rhombohedral CaTlSeCl (R3m, #160) by SCAN+rVV10 → cell volume V (hexagonal axes, Z = 3) 352.4 Å³, volume per atom 29.37 Å³
Rb2AuCdO (P21/m) by r2SCAN+rVV10 → cell volume V (10 atoms) 271.2 Å³, volume per atom 27.12 Å³
orthorhombic Zr₂TaNb₂N₅ (Imm2, #44) by DFT-PBE → cell volume V 226.2 Å³, number of atoms in the cell 20
monoclinic Nb₇Pd₄Pt₁₂Au₄ (C2/m, #12) by DFT-r2SCAN → cell volume V (54 atoms) 859.1 Å³
trigonal Pd₄Ag₅Sn₃ (P3m1, #156) by DFT-PBEsol → cell volume V 203.8 Å³, number of atoms in the cell 12
KHS (I4mm) by DFT (LDA) → cell volume V (6 atoms) 133.9 Å³, volume per atom 22.31 Å³
tetragonal La₂Ag₃ZnGa₄ (P4̄m2, #115) by DFT-r2SCAN → cell volume V 208.3 Å³, number of formula units Z 1
orthorhombic Zr₃InN (Cmcm, #63) by DFT-r2SCAN → cell volume V 370.8 Å³, number of formula units Z 4
rhombohedral NiAuF₆ (R3̄, #148) by r2SCAN+U → cell volume V (hexagonal axes) 300.7 Å³, number of atoms in the cell 24
hexagonal Sc₂SiBSe (P6̄m2, #187) by DFT-r2SCAN → cell volume V 79.35 Å³, number of formula units Z 1, volume per atom 15.87 Å³
tetragonal Nb₂RuCu (P4/mmm, #123) by DFT-HSE06 → cell volume V (Z = 1) 60.16 Å³, volume per atom 15.04 Å³
monoclinic BaSrGe₄P₄ (P2/m, #10) by r2SCAN+rVV10 → cell volume V (10 atoms) 225.8 Å³